## orthorhombic Sc₃Mg₄In [Immm, orthorhombic]
r²SCAN results
largest spin moment within a sphere: 0.51 μB